According to MACE-MPA-0 (machine-learned potential), inverse perovskite Ba$_3$PbO has a conventional cell volume of 169.5 Å³ and a number of atoms in the cell of 5. At the optB88-vdW level, PtO2 in Pa-3 (remark: doubtful: the cell isn't fully relaxed) shows a conventional cell volume (Z = 4) of 123.7 Å³ and a volume per atom of 10.31 Å³. At the PBE level, rocksalt HfN shows a conventional cell volume of 93.70 Å³ and a number of formula units Z of 4. At the r2SCAN level, Bi$_2$O$_2$Te in C2/m, #12 shows a conventional cell volume (20 atoms) of 456.4 Å³. According to r2SCAN, TiNi2Sn in Fm-3m has a conventional cell volume of 223.3 Å³, a number of atoms in the cell of 16 and a volume per atom of 13.95 Å³. At the HSE06 level, Hf3Fe4Sn in R-3m shows a conventional cell volume (hexagonal axes, Z = 3) of 359.9 Å³. At the r2SCAN level, AgNiSnS$_4$ in Imma, #74 shows a conventional cell volume (28 atoms) of 554.1 Å³ and a volume per atom of 19.79 Å³. According to r2SCAN, LuTiO$_3$ in P6$_3$/mmc, #194 has a conventional cell volume (Z = 2) of 123.0 Å³ and a volume per atom of 12.30 Å³.